First-principles data

At the DFT-r2SCAN level, Ti3Rh intermetallic [Cmcm] (remark: metallic, and in good metals electrons carry most of the heat) shows an electron thermal conductivity ke at room temperature (WF law) of 17 W/(m K), a ratio of bulk modulus to shear modulus of 2.42, a compressional wave velocity of 5.94 km s⁻¹, a transverse speed of sound of 3.07 km s⁻¹, an average elastic wave velocity vm of 3.44 km s⁻¹, a Debye temperature TD of 408 K and a theoretical minimum κL of 1.1 W/(m K).
At the DFT-HSE06 level, the (100) surface of CsSrF3 [Pm-3m] (ending in SrF2 over CsF, from the bulk band edges) shows a valence band maximum below the vacuum level of 7.70 eV.
At the DFT-PBEsol level, ScHfCoZn [P4mm] (no spin) shows a cell parameter a of 3.171 Å, a cell length c of 6.494 Å, a density of 8.841 g/cc and a mean nearest-neighbour distance of 2.717 Å.
According to DFT-r2SCAN, the 189Os Mössbauer spectrum of NaPb2OsO6 [P21/c] has an osmium isomer shift δIS (rel. to Ir-189 source) of -1.51 mm/s.
At the DFT-r2SCAN level, HgCd(SCN)4 [I-4] shows an average Hg vibrational frequency ωav of 57 cm⁻¹, an average Cd vibrational frequency ωav of 106 cm⁻¹, an average C vibrational frequency ωav of 748 cm⁻¹, an average N vibrational frequency ωav of 539 cm⁻¹ and an average S vibrational frequency ωav of 242 cm⁻¹.
According to r2SCAN with spin–orbit coupling, the magnesium zirconium platinum antimonide MgZrPt2Sb2 [I-42d] (remark: The undoped crystal's own electrons and holes change the coefficient by 10 μV/K or more up to 10¹⁹ per cm³ at 600 K and up to 10¹⁹ at 900 K, and the second set's often at heavier doping and lower temperature too. Those values hang on the gap, and on giving electrons and holes the same relaxation time. HSE06 gives these bands a gap of 0.46 eV) has a thermopower S (undoped, T = 300 K) of -100 uV/K, a thermopower S (undoped, T = 600 K) of -17 uV/K and a thermopower S (undoped, T = 900 K) of 46 uV/K.
According to r2SCAN+rVV10 with HSE06 band edges, Te(W) in 2H-WTe2 has an emission linewidth at room temperature for hole capture by the -1 charge state of 0.27 eV.
At the DFT-r2SCAN level, Ga3AsS3 [Cm] shows a barycentre of the filled part of the As 4p band referenced to the valence band edge Ev of -3.17 eV, an electron occupation of the 3p subshell per sulfur atom of 4.5 and a barycentre of the filled part of the S 3p band referenced to the valence band edge Ev of -3.28 eV.
According to HISS, Lu2Cu2SrPbS6 [Amm2] (uniaxially strained by -0.75% along [100]) (remark: doubtful) has an electron band mass of 0.60 m_0.
According to r2SCAN+rVV10, a (10-11)-oriented surface of rubidium cadmium bromide Rb4CdBr6 [R-3c] (top layer Br, then half a layer of Rb and Rb) has an averaged surface energy E_surf of 0.33 J/m², an energy of filled surface states above the top of the valence band of 0.12 eV and a tensile surface stress averaged over both faces and all in-plane directions of 0.0 N/m.
At the DFT-r2SCAN level, the nickel aluminum arsenide Ni12Al3As [P4/mmm] shows a mean Ni Bader volume of 12.3 Å³, a mean Al Bader volume of 5.0 Å³ and a mean As Bader volume of 13.8 Å³.
At the DFT-r2SCAN level, V2Ir9Pt intermetallic [P4/mmm] shows an ε″ (interband, 0.5 eV) of 157, an ε″ (interband, 0.75 eV) of 85, an ε″ (interband, 1 eV) of 81, an ε″ (interband, 1.25 eV) of 74, an ε″ (interband, 1.5 eV) of 59 and an ε″ (interband, 2 eV) of 43.
According to DFT-r2SCAN, the nickel zirconium antimonide Ni2ZrSb [P6_3/mmc] has an optical reflectivity R at 450 nm of 48 %, an optical reflectivity R at 550 nm of 45 %, an optical reflectivity R at 633 nm of 47 % and an optical reflectivity R at 650 nm of 48 %.
At the DFT-HSE06 level, the copper palladium fluoride CuPd2F6 [C2/c] shows a largest absolute integrated magnetization in any Cu atomic sphere of 0.78 μB.
At the DFT-r2SCAN level, Ti3Zn intermetallic [Pmmn] shows an unscreened Drude plasma energy of 2.05 eV, a lowest principal unscreened plasma frequency of 1.72 eV, a lowest plasmon energy of 15.49 eV, a −ε′/ε″ (633 nm) of 0.03, a solar absorptance of an opaque sample of 41 % and a fraction of daylight transmitted by a 10-nm-thick film of 19 %.
At the DFT-r2SCAN level, VGaAl2 intermetallic [I4/mmm] shows a mean atoms-in-molecules (AIM) charge on V of 0.30 e, a mean atoms-in-molecules (AIM) charge on Ga of -0.82 e and a mean atoms-in-molecules (AIM) charge on Al of 0.26 e.